Computed values

Q: What does r²SCAN give for Li15Al2N2 in P3m1?
A: The lowest zone-centre optical mode frequency is 8 cm^-1 and the frequency of the highest optical mode at q = 0 neglecting LO–TO splitting is 833 cm^-1.

Q: What does r²SCAN give for TbRhO3 in Pnma, orthorhombic (at 300 K)?
A: The lattice thermal conductivity along the a axis is 6.5 W/(m·K), the b-direction phonon thermal conductivity k_ph is 5.3 W/(m·K) and the LTC along the c-axis is 5.4 W/(m·K).

Task: estimate the a learned potential (on structures that it relaxed and DFT didn't) result for Gd2HfO5 in Cmcm, orthorhombic (ion: Cu, by: interstitial, directions: 1).
Answer: MLIP migration barrier of interstitial Cu along the lowest-energy path 1.309 eV

Task: estimate the PBEsol+SOC result for the (10-10) face of Sr2Ni3 in P-3m1, trigonal (3.5 Å film).
Answer: WF 3.3 eV

Q: What does r²SCAN give for ZnInGaSe2S2 in P1?
A: The powder d_eff is 21.6 pm/V, the max. d_SHG (all polarizations parallel) is 30.5 pm/V and the Miller's rule coefficient Δ is 0.169 pm/V.

Task: estimate the r2SCAN+rVV10 result for ZnTe (111)B/Mg4Nb2O9 (0001).
Answer: interfacial work of separation 1.08 J/m², minimum interfacial distance 1.98 angstrom and interface dipole (ID) 2.01 eV

Task: estimate the r²SCAN result for SrNiIn2 in Cmcm, orthorhombic.
Answer: intraband plasma frequency 4.22 eV, rms Fermi velocity ⟨v_F²⟩^(1/2) 5.51 ×10⁵ m/s, λ × ρ_0 15.7 ×10⁻¹⁶ Ω m², ω_p,min 3.16 eV, ħω_p (max) 4.87 eV and resistivity × MFP along the best axis 11.9 ×10⁻¹⁶ Ω m²

Task: estimate the LDA result for a neutral missing Al atom in AgCu2Al in P4mm, tetragonal (32-atom cell, from the pure elements) (remark: doubtful: it includes the strain energy of another functional's geometry).
Answer: ΔE_f 1.9 eV

Q: What does r2SCAN+U+rVV10 give for MgCo5MnO12 in P1?
A: The cobalt 3d occupation number per atom is 7.0, the occupied Co 3d band center relative to the valence band maximum is -2.89 eV, the manganese 3d occupation number per atom is 4.8, the occupied Mn 3d band center relative to the valence band maximum is -3.98 eV, the oxygen 2p occupation number per atom is 4.9 and the occupied O 2p band center relative to the valence band maximum is -3.20 eV.

Q: What does vdW-DF3-opt1 give for Ag2TeI6 in P-31m?
A: The V/N is 35 Å^3/atom.

Task: estimate the r²SCAN result for Mn5S8 in C2/m, monoclinic.
Answer: rigidity modulus 27.4 GPa, Young's modulus 67.3 GPa, Poisson ratio (ν) 0.23, D_calc 3.70 g/cm^3, bulk modulus B 36.5 GPa and universal anisotropy index A^U 1.3

Task: estimate the r²SCAN result for Be2PN3 in Cmc2_1, orthorhombic (remark: without LO-TO splitting).
Answer: highest Γ-point phonon frequency 1026 cm^-1

Q: What does HSE06 give for Hf2CuPd in P2_1/m, monoclinic (2 + 2 superlattice)?
A: The V/N is 18 Å^3/atom.

Q: What does r²SCAN give for NaPtF6 in R-3?
A: The imaginary part of the interband dielectric function at 0.5 eV is 1.8, the imaginary part of the interband dielectric function at 0.75 eV is 0.00, the imaginary part of the interband dielectric function at 1 eV is 0.00, the imaginary part of the interband dielectric function at 1.25 eV is 0.00, the imaginary part of the interband dielectric function at 1.5 eV is 0.00 and the imaginary part of the interband dielectric function at 2 eV is 0.37.

Task: estimate the r2SCAN+rVV10 result for Rb2LaNdS4 in P2/m.
Answer: effective mass of electrons at an angle of 13° to the crystallographic a axis 0.61 m_e, conduction-band effective mass along b 0.62 m_e and electron effective mass m_e* at 13° from the (001) normal 0.75 m_e

Task: estimate the r²SCAN result for Sr2RhPt3Ge4 in P-4m2, tetragonal.
Answer: germanium 4p occupation number per atom 3.0 and mean energy of the filled germanium 4p states measured from the Fermi level -3.66 eV

Q: What does r²SCAN give for Nd7VO4Se8 in Pbam?
A: The c-axis hole mass m_h,c is 8.3 m_e and the m*_h,b is 46 m_e.

Task: estimate the r²SCAN result for Li4IrTcO6 in C2, monoclinic.
Answer: Tc–O nearest-neighbor distance 1.98 angstrom, Li–O nearest-neighbor distance 1.99 angstrom and Ir–O nearest-neighbor distance 2.03 angstrom

Task: estimate the EAM (force field) result for FeNi3Al4 in P4/mmm, tetragonal.
Answer: lowest optical-branch frequency at the BZ center (negative for an imaginary mode) 93.89 cm^-1

Q: What does r2SCAN0 give for Sr6HfO8 in Fm-3m, cubic?
A: The computed E_gap is 6.2 eV.

Task: estimate the r2SCAN+rVV10 result for Zr (0001)/Li3Sb (100), coincidence cell 3 (remark: this method failed a lab check: work of separation).
Answer: interfacial work of separation 1.55 J/m²

Q: What does r2SCAN with HSE06 band edges give for Sn vacancy in half-Heusler HfNiSn in F-43m (in the growth that favours it most) (remark: further charges may be stable)?
A: The defect formation energy ΔH_D,q (q = +2, E_F = E_V) is 3.88 eV, the defect formation energy ΔH_D,q (q = +1, E_F = E_V) is 3.90 eV and the defect formation energy ΔH_D,q (q = 0, E_F = E_V) is 4.11 eV.

Q: What does HSE06 give for the ZnSe (100)/GaAs (100) heterojunction, coincidence cell 2?
A: The ΔE_v (ZnSe relative to GaAs) is -0.58 eV.
Measurements on the interface of GaAs with ZnSe find a valence band offset of 1 eV (GaAs's edge is the higher, approximate, Zn-rich growth conditions).

Q: What does r2SCAN with HSE06 band edges give for O vacancy in LaVO4 in P21/c (site 4e at 0.39 0.22 0.12) (remark: further charges may be stable)?
A: The (2+/1+) thermodynamic transition level above the valence band edge is 3.35 eV and the (2+/1+) thermodynamic transition level below the conduction band edge is 1.80 eV.

Task: estimate the r²SCAN result for Ba2Hf3O8 in C2/m (at 600 K).
Answer: phononic part of the thermal conductivity 2.8 W/(m·K), phonon thermal conductivity of the isotopically pure crystal 2.8 W/(m·K), κ_L at 100 nm grain size 2.2 W/(m·K), lattice heat diffusivity 1.2 mm²/s, volumetric specific heat at constant volume 2.38 MJ/(m³ K) and C_v-weighted anharmonic phonon linewidth as % of frequency 4.9

Task: estimate the r²SCAN result for La2Pd2Si3 in Cmcm, orthorhombic.
Answer: computed E_gap 0.0 eV

Task: estimate the r²SCAN result for Co3Cr on amorphous SiO2 (remark: a learned potential made the glass).
Answer: effective gate work function φ_m,eff 4.207 eV, work function Φ of the detached electrode 4.309 eV and unrelaxed interfacial separation energy per unit area 1.243 J/m²

Task: estimate the r²SCAN result for double perovskite Ba2YSbO6.
Answer: antimony 5p occupation number per atom 1.1, occupied Sb 5p band center relative to the valence band maximum -4.01 eV, oxygen 2p occupation number per atom 5.1 and occupied O 2p band center relative to the valence band maximum -1.66 eV

Q: What does r2SCAN+rVV10 give for Ca4MgAl2Si3O14 in P1, triclinic?
A: The E_form is -3.3 eV atom⁻¹.

Task: estimate the HSE06 result for the (110) face of La5YAg4 in P4/mmm, tetragonal (7.9 Å film).
Answer: density of states within about 0.2 eV of the Fermi energy 0.882 states/eV per atom

Task: estimate the r2SCAN+rVV10 result for Cs6HgS4 in P6_3mc, hexagonal.
Answer: energy above the convex hull 0.0 meV atom⁻¹, cohesive energy E_c 2.80 eV atom⁻¹, D_calc 4.53 g/cm^3 and ΔE_f with SOC -1.190 eV atom⁻¹

Q: What does r2SCAN+rVV10 give for monoclinic TaS3 in P2_1/m, monoclinic (at 300 K) (remark: metallic, and in good metals electrons carry most of the heat; the lattice part leaves out scattering by electrons, so may be too high)?
A: The lattice thermal conductivity along the a axis is 1.7 W/(m·K), the b-direction phonon thermal conductivity k_ph is 16 W/(m·K) and the LTC along the c-axis is 2.9 W/(m·K).